DFT results

r2SCAN with HSE06 band edges run on CdAsP (I212121), Se on P's site, in the growth that favours it most finished: defect formation energy E^f for a mid-gap Fermi level = 0.83 eV